Calculated properties

compound  symmetry  system  method  remark  result
ScPd₂AgAl₂  P3̄m1, no. 164  -  r2SCAN meta-GGA  -  electronic density of states at the Fermi level N(E_F) 0.41 per eV per atom
C₉H₅N  P1̄, no. 2  (001) in-plane biaxial strain of +1.5%, no out-of-plane cell relaxation  SCC-DFTB+LJ (tight binding)  -  computed band-gap energy 3.74 eV
Y3Sb2S  P-3m1  -  r2SCAN+rVV10  -  elastic shear modulus 46.6 GPa; E-modulus 115 GPa; negative ratio of transverse to axial strain 0.24; theoretical density 5.66 g/cm³; bulk modulus 74.0 GPa; universal elastic anisotropy (A_U) 0.97
GaBNP  P3m1, no. 156  at p = 4 GPa  SevenNet-0 (machine-learned potential)  -  cell volume per atom 12.0 Å^3/atom
K₂ScSi₄O₁₀F  I4/m, no. 87  for T = 300 K  r2SCAN meta-GGA  -  single-grain lattice thermal conductivity κ_l (c axis, 100 nm grain) 1.9 W/m·K
Cs₂SbOF₅(100) surface  I4mm, no. 107  12.6 Å slab  HSE06 hybrid DFT  -  mean nearest-neighbour distance 2.185 angstrom; film thickness (nucleus to nucleus) 12.00 angstrom; separation of the closest pair of atoms 1.829 angstrom
Zr₆PdAs₂  P6̄2m, no. 189  -  r2SCAN meta-GGA  -  Zr 4d electron count per atom (filled states) 3.1; centroid of the occupied Zr 4d PDOS (E_F = 0) -1.76 eV; Pd 4d electron count per atom (filled states) 9.0; centroid of the occupied Pd 4d PDOS (E_F = 0) -4.36 eV; As 4s electron count per atom (filled states) 1.5; centroid of the occupied As 4s PDOS (E_F = 0) -11.63 eV
NdCr₂B₆  Immm, no. 71  -  r2SCAN meta-GGA  -  plasma energy 2.92 eV; r.m.s. Fermi speed 3.06 ×10⁵ m/s; product of resistivity and mean free path 19.3 ×10⁻¹⁶ Ω m²; ħω_p,min 2.55 eV; ħω_p (max) 3.34 eV; ρλ along the most favorable axis 15.1 ×10⁻¹⁶ Ω m²
needle-like strontium hafnium selenide(121) surface  -  -  r2SCAN+rVV10  -  surface energy σ 0.74 J/m²
Sn₇Ir₃O₂₀  Cmmm, no. 65  -  r2SCAN meta-GGA  -  computed band-gap energy 0.33 eV
Au3NbTe4  P-43m  -  r2SCAN+rVV10  -  computed band-gap energy 1.18 eV
Mg2SnS4  Pnma  Sn vacancy, in the growth that favours it most  r2SCAN with HSE06 band edges  further charges may be stable  formation energy E_f of the defect with charge -4 for a Fermi level at the top of the valence band 12.47 eV
Pd₃PtCu₁₂  P4/mmm, no. 123  -  r2SCAN meta-GGA  -  closest Cu–Cu contact distance 2.59 angstrom; d_NN(Pd–Cu) 2.60 angstrom; d_NN(Pt–Cu) 2.60 angstrom
V₂Fe₃  I4/mmm, no. 139  -  r2SCAN + SOC  -  local orbital moment on V for spin quantisation along the c axis -0.024 μ_B; m_orb(V) for M ∥ a -0.026 μ_B
Sc₇Ni₂S₂  Imm2, no. 44  -  r2SCAN meta-GGA  -  magnetization M 0.05 Bohr magnetons per atom
Cs2HgGaI3  Immm  -  HSE06 hybrid DFT  -  computed lowest direct bandgap 0.17 eV; computed E_g (with SOC) 0.31 eV; computed lowest direct bandgap including spin-orbit interaction 0.32 eV